{"formula": "W3NbTe6Se2", "sg": "Pmm2", "xc": "r²SCAN+rVV10", "energy above hull [meV/atom]": 44, "cohesive energy [eV/atom]": 4.67, "states at Fermi level [per eV per atom]": 0.30, "unenhanced Sommerfeld coefficient [mJ/(mol K²)]": 8.4, "density [g/cm³]": 8.75, "formation energy with spin-orbit coupling [eV/atom]": -0.283}
{"formula": "RuCoMg2Ge2", "sg": "Ibam", "xc": "r²SCAN", "energy above hull [meV/atom]": 2, "cohesive energy [eV/atom]": 3.99, "states at Fermi level [per eV per atom]": 0.30, "unenhanced Sommerfeld coefficient [mJ/(mol K²)]": 4.20, "density [g/cm³]": 5.98}
{"formula": "TiRhPt2", "sg": "P4/mmm", "xc": "r²SCAN", "energy above hull [meV/atom]": 0.0, "cohesive energy [eV/atom]": 6.27, "states at Fermi level [per eV per atom]": 0.65, "unenhanced Sommerfeld coefficient [mJ/(mol K²)]": 6.08, "density [g/cm³]": 15.36, "formation energy with spin-orbit coupling [eV/atom]": -0.889}
{"formula": "GdSbSe", "sg": "P4/nmm", "xc": "r²SCAN+rVV10", "energy above hull [meV/atom]": 0.0, "cohesive energy [eV/atom]": 4.83, "states at Fermi level [per eV per atom]": 0.017, "unenhanced Sommerfeld coefficient [mJ/(mol K²)]": 0.12, "density [g/cm³]": 7.77, "formation energy with spin-orbit coupling [eV/atom]": -1.565}
{"formula": "NpAg3F8", "sg": "I4/mmm", "xc": "r²SCAN", "energy above hull [meV/atom]": 0.0, "cohesive energy [eV/atom]": 4.07, "states at Fermi level [per eV per atom]": 0.60, "unenhanced Sommerfeld coefficient [mJ/(mol K²)]": 17.0, "density [g/cm³]": 6.81, "formation energy with spin-orbit coupling [eV/atom]": -2.409}
{"formula": "Ga2In", "sg": "P63/mmc", "xc": "r²SCAN", "energy above hull [meV/atom]": 120, "cohesive energy [eV/atom]": 2.57, "states at Fermi level [per eV per atom]": 0.40, "unenhanced Sommerfeld coefficient [mJ/(mol K²)]": 2.85, "density [g/cm³]": 6.69}
{"formula": "Zr13Bi3", "sg": "Amm2", "xc": "r²SCAN", "energy above hull [meV/atom]": 75, "cohesive energy [eV/atom]": 5.22, "states at Fermi level [per eV per atom]": 0.99, "unenhanced Sommerfeld coefficient [mJ/(mol K²)]": 37.3, "density [g/cm³]": 7.97, "formation energy with spin-orbit coupling [eV/atom]": -0.148}
{"formula": "IrFeTiGe", "sg": "F-43m", "xc": "r²SCAN", "energy above hull [meV/atom]": 75, "cohesive energy [eV/atom]": 5.60, "states at Fermi level [per eV per atom]": 0.30, "unenhanced Sommerfeld coefficient [mJ/(mol K²)]": 2.80, "density [g/cm³]": 11.24, "formation energy with spin-orbit coupling [eV/atom]": -0.501}